DFT results

Calculations on SrRuO3 in Cm with r2SCAN meta-GGA (remark: elastically unstable) yield a crystallographic density Dx of 6.16 g/cm³. Experimentally, SrRuO3 (orthorhombic perovskite, Pnma) has a density of 6518 kg/m³. With r²SCAN+rVV10, we obtain for amorphous Sn15Ge12Se73 (remark: a learned potential made the glass) a dens. of 4.568 g/cm³, a Young modulus of 16.929 GPa, a mean number of nearest neighbours of 2.563, an average bond length of 2.469 angstrom and a formation energy E_f of -0.188 eV per atom. Calculations on intermetallic Ta₅NiRu₆ (121) in Immm (treated as non-magnetic) with r2SCAN meta-GGA yield a specific surface energy of 2.66 J/m². With r2SCAN meta-GGA, we obtain for potassium barium indium telluride (KBaInTe₂) in R3m a magnetization M of 0.00 μB/atom. With r2SCAN meta-GGA, we obtain for intermetallic Sc₃PdAu₂In₃ in P6̄2m an absolute value of the nuclear quadrupole coupling constant of palladium of 120 MHz, a position of the highest-frequency peak in the palladium NQR spectrum of 36.0 MHz, a Vzz(In) of 5.00 ×10²¹ V/m², an asymmetry parameter of the electric field gradient at In of 0.05, an absolute value of the nuclear quadrupole coupling constant of indium of 93.3 MHz and a position of the highest-frequency peak in the indium NQR spectrum of 15.5 MHz. With r²SCAN with spin–orbit coupling, we obtain for positive charge carriers (holes) in Th3P4-type Zr₃N₄ (remark: The undoped crystal's own electrons and holes change the coefficient by 10 μV/K or more up to 10¹⁸ per cm³ at 900 K, and the second set's often at heavier doping and lower temperature too. Those values hang on the gap, and on giving electrons and holes the same relaxation time. r2SCAN usually makes a gap too narrow. HSE06 gives these bands a gap of 1.53 eV) a maximum PF/τ at 300 K with a Seebeck coefficient of at least 100 μV/K in magnitude of 10 ×10¹⁰ W/(m K² s). Calculations on Hf₄In₂CN in P3̄m1 with r2SCAN meta-GGA yield a density of states at the Fermi energy of 0.39 per eV per atom. With r2SCAN meta-GGA, we obtain for Sc4Pt2AgZn in R-3m a B0 of 118 GPa.